Calculations on Ni2CoSi6 [Immm, orthorhombic] with r2SCAN yield a volume of the unit cell (Z = 2) of 228.7 Å³ and a volume per atom of 12.70 Å³.

With r2SCAN, we obtain for UPSe [P4/nmm, tetragonal] a cell volume V of 130.6 Å³, a number of formula units Z of 2 and a volume per atom of 21.77 Å³.

Calculations on Ru2O3 [Immm, orthorhombic] with HSE06 yield a unit cell volume of 109.0 Å³, a number of formula units Z of 2 and a volume per atom of 10.90 Å³.

Calculations on La3YSc4O12 [Pm] with PBEsol yield a unit-cell volume of 257.4 Å³, a number of atoms in the cell of 20 and a volume per atom of 12.87 Å³.